Computed values

BaNb(BO3)2 in R-3; DFT (r2SCAN); magnetic moment 0.00 μB per atom
TaCr2Si6 in C222; DFT (r2SCAN); field gradient Vzz (Ta) -10.3 ×10²¹ V/m²; field gradient's asymmetry (Ta) 0.67; quadrupole coupling size (Ta) 793 MHz; highest NQR line (Ta) 162 MHz; field gradient Vzz (Cr) -2.12 ×10²¹ V/m²; field gradient's asymmetry (Cr) 0.64
Mg2Zn3O8H8Br4Cl2 in P-1; an independent-particle absorption spectrum (r2SCAN+rVV10, shifted to HSE06's gap); calculated height of the onset of absorption above the band gap 0.38 eV; birefringence at 589 nm 1.117
ScAl3 deposited on BAs(001); r2SCAN with HSE06 band edges (remark: this method failed its lab check); electron barrier 0.97 eV; hole barrier 0.79 eV
MgV4AlC2 in P-6m2; hybrid DFT (HSE06); density of states within about 0.2 eV of the Fermi level 0.415 states/eV per atom
Zr2RuGe2 in P4/mbm, neutral germanium vacancy defect (v(Ge)), 30-atom cell; r2SCAN+rVV10+SOC; density of states within about 0.4 eV of the Fermi level 0.504 states/eV per atom
Y3Pd3Al8 in Immm; DFT (r2SCAN); mean Bader charge (Y) 1.61 e; mean Bader charge (Pd) -2.30 e; mean Bader charge (Al) 0.26 e
VCrRu in Amm2; DFT (r2SCAN); mean Bader charge (V) 0.91 e; mean Bader charge (Cr) 0.26 e; mean Bader charge (Ru) -1.17 e
ZrS3 (zirconium trisulphide) in P2_1/m, +1% uniaxial strain along [100]; GFN1-xTB (tight binding) (remark: doubtful: it relaxed to a cell whose proportions differ from the given one's by over 8%); lowest optical phonon at the zone centre (negative if imaginary) 78.28 cm⁻¹
AgTe2F9 in P-1; DFT (r2SCAN); nearest neighbours (Te–F) 1.88 Å; nearest neighbours (Ag–F) 2.52 Å
LaGaSe2 in P2_1, +3% biaxial strain in the (001) plane; MACE-MPA-0 (machine-learned potential) (remark: without LO-TO splitting); highest zone-center phonon 179 cm⁻¹
Ti6RuPd in Pm-3; DFT (PBEsol); lowest optical phonon at the zone centre (negative if imaginary) 51.09 cm⁻¹
monoclinic tungstia in P2_1/c, hydrogen in an interstitial position (H(i)); r2SCAN with HSE06 band edges; transition level above valence band (+1/0) 2.90 eV; transition level below conduction band (+1/0) 0.00 eV
YSc2AlN4 in R-3m, at 6 GPa; hybrid DFT (HSE06); lowest optical phonon at the zone centre (negative if imaginary) 145.7 cm⁻¹
MgZnSe2 in Pna2_1, nickel-on-magnesium substitution (Ni(Mg)), in the growth that favours it most; r2SCAN+rVV10 with HSE06 band edges (remark: further charges may be stable); formation energy with Fermi level at valence band top (charge +2) 0.92 eV; formation energy with Fermi level at valence band top (charge +1) 0.17 eV; formation energy with Fermi level at valence band top (charge 0) 0.64 eV; formation energy with Fermi level at valence band top (charge -1) 2.88 eV; formation energy with Fermi level at valence band top (charge -2) 6.64 eV
Rb2YbMgBi2 in P-4m2; r2SCAN+rVV10; volume 38.1 Å³ per atom
Ca2AgSi3 in Fmmm; DFT (r2SCAN); phonon-limited resistivity at 300 K 46.0 μΩ cm
Nb5Pd4As4 in I4/m; DFT (r2SCAN); colour CIELAB (L*) 76; colour CIELAB (a*) -1; colour CIELAB (b*) 1; colour CIELAB (C*) 1
CuInAsO3I in P-1; r2SCAN+rVV10; volume 18.7 Å³ per atom
KSmS2 in R-3m, at 600 K; r2SCAN+rVV10; median speed (heat carriers along the best direction) 1.8 km/s; median lifetime (heat carriers along the best direction) 4.4 ps
MgSc2SnO6 in R3; DFT (r2SCAN); isochoric specific heat at 298 K 0.573 J/(g K)
TiNi4Rh in F-43m; DFT (r2SCAN); colour CIELAB (L*) 84; colour CIELAB (a*) 0.00; colour CIELAB (b*) 0.00; colour CIELAB (C*) 0.00
amorphous Ge–Te–Se (33 at.% Ge, 10 at.% Te and 57 at.% Se); DFT (r2SCAN) (remark: a learned potential made the glass); static dielectric constant 10.007
Cs2RbHgH5 in I4/mcm; DFT (r2SCAN); calculated least direct gap 3.05 eV; calculated band gap with spin-orbit coupling 3.06 eV
AgZnAsO4 in I-4; DFT (r2SCAN); highest mode slope 1.4 cm-1/GPa; highest mode Gruneisen parameter 0.07; least Gruneisen parameter of modes from 50 cm-1 -1.77; bulk modulus 39 GPa
CaSnTeO6 in P312; DFT (PBEsol); bulk modulus 102 GPa
SrRh2SnAs in P4/nmm; DFT (r2SCAN); permittivity at 633 nm (ε1) -2.8; permittivity at 633 nm (ε2) 12
Rb2VCl5 in Fmm2; r2SCAN+U+rVV10; mean spins with what they induce (V) 2 μB
MgZnHgCl6 in Cm; r2SCAN+D3(BJ); calculated band gap 3.12 eV
hexagonal gadolinium sesquioxide in P-3m1, +3.6% shear strain between [11-20] and [1-100]; hybrid DFT (HSE06); magnetic moment 2.80 μB per atom
Rh3IrPt4 in I4/mmm; hybrid DFT (HSE06); calculated band gap 0.00 eV
Mg6ZrO8 in Fm-3m; DFT (r2SCAN); energy above hull 139 meV/atom; cohesive energy 5.57 eV/atom; density 3.84 g/cm³